DFT results

- Rb<sub>4</sub>Hf<sub>4</sub>Ge<sub>3</sub>O<sub>16</sub> (space group R3m), (01-12) slab: r²SCAN (remark: may be polar) surface energy 0.81 J/m²
- CaPdIn<sub>4</sub> (space group Cmcm), (150) slab: r²SCAN surface energy 0.77 J/m²
- RbNaO (space group P4/nmm), (001) slab: r2SCAN+rVV10 surface energy 0.32 J/m²
- Li<sub>2</sub>BaTiSe<sub>4</sub> (space group I-42m), (100) slab: r2SCAN+rVV10 surface energy 0.46 J/m²
- Ti<sub>2</sub>ReSi (space group Ama2), (111) slab: GGA-PBEsol surface energy 2.40 J/m²
- ScTiN (space group Pnma), (100) slab, 8.0 Å thick: r2SCAN+D3(BJ) (remark: doubtful: the cells may differ in a second way, such as a distortion that only some of them made, so their differences needn't come from the stated change) surface energy 2.17 J/m²
- TiMnSb (space group P6<sub>3</sub>/mmc), (11-20) slab, 6.7 Å thick: DFT-LDA (remark: doubtful: it includes the strain energy of another functional's geometry) surface energy 1.25 J/m²
- TaW<sub>2</sub>Mo<sub>4</sub> (space group I4mm), (110) slab, 4.5 Å thick: GGA-PBEsol surface energy 3.18 J/m²
- Mg17Zn5Ga2Se24 (space group Pm), (101) surface: r²SCAN surface energy 0.46 J/m²
- iron rhodium (space group P4/nmm), (001) slab: r²SCAN surface energy 1.92 J/m²
- ordered Mg<sub>0.5</sub>Cd<sub>0.5</sub>Te<sub>0.5</sub>Se<sub>0.5</sub> (space group R3m), (01-18) slab: r2SCAN+rVV10 surface energy 0.43 J/m²
- MnV<sub>5</sub>O<sub>12</sub> (space group C2), (100) slab, terminated by 3 O over O, 2 V and 2 O: r²SCAN surface energy 0.71 J/m²
- La6SbP2Se3 (space group C2/m), (001) surface, ending in half a plane of Sb over La: r2SCAN+rVV10 surface energy 1.23 J/m²
- Te2SO7 (space group Pmn21), (010) surface: r2SCAN+D4 surface energy 0.37 J/m²
- TiWCu (space group P4/nmm), (100) surface, 6.3 Å film: PET-OMat-S (machine-learned potential) surface energy 2.64 J/m²
- rhombohedral barium bismuthate (space group R-3), (0001) slab, terminated by a half layer of Bi over BaO<sub>3</sub>: r²SCAN surface energy 0.65 J/m²
- Ti<sub>3</sub>Al<sub>5</sub> (space group Pmmm), (112) slab: r²SCAN surface energy 1.65 J/m²
- Ca<sub>2</sub>Ti<sub>7</sub>O<sub>16</sub> (space group R-3), (0001) slab, terminated by 3 O over 3 Ti: r²SCAN surface energy 0.98 J/m²
- Gd<sub>2</sub>Fe<sub>12</sub>P<sub>7</sub> (space group Pm), (10-1) slab: r²SCAN surface energy 1.61 J/m²
- Fr2HgF2Cl2 (space group I4/mmm), (100) surface, 7.4 Å film: r2SCAN+rVV10+SOC (remark: doubtful: it includes the strain energy of another functional's geometry) surface energy 0.31 J/m²
- Cs2SnTe4 (space group Pnma), (011) surface: r2SCAN+rVV10 surface energy 0.31 J/m²
- cubic CaZrF6 (space group Fm-3m), (001) surface, 12.8 Å film: HSE surface energy 0.32 J/m²
- CeAgAs<sub>2</sub> (space group P4/nmm), (100) slab, 6.1 Å thick: r²SCAN (remark: doubtful: it includes the strain energy of another functional's geometry) surface energy 1.28 J/m²
- YVOSe<sub>2</sub> (space group C2/m), (20-1) slab, terminated by a half layer of V over Se: r²SCAN surface energy 0.61 J/m²
- Li<sub>2</sub>NiSi (space group F-43m), (111) slab, without spin polarization: r²SCAN surface energy 0.79 J/m²
- Dy<sub>4</sub>Mg<sub>3</sub>Co<sub>2</sub> (space group P2/m), (100) slab: r²SCAN surface energy 0.93 J/m²
- Ni3B (space group Pnma), (210) surface, no spin: GGA-PBEsol surface energy 2.97 J/m²
- Mn<sub>2</sub>Hg<sub>5</sub> (space group P4/mbm), (100) slab, 14.6 Å thick: MACE-MPA-0 (machine-learned potential) surface energy 0.20 J/m²
- MgZr<sub>3</sub>N<sub>4</sub> (space group Pm-3m), (100) slab: r²SCAN surface energy 1.51 J/m²
- La<sub>2</sub>Mn<sub>3</sub>IrSi<sub>4</sub> (space group P-4m2), (102) slab: r²SCAN surface energy 1.42 J/m²
- Fe<sub>3</sub>Rh<sub>4</sub>Zn (space group R-3m), (0001) slab, terminated by a half layer of Zn over Rh: r²SCAN surface energy 2.36 J/m²
- MgCu<sub>2</sub>Se<sub>2</sub> (space group R-3m), (11-20) slab, 3.9 Å thick: PBEsol+D3 surface energy 0.81 J/m²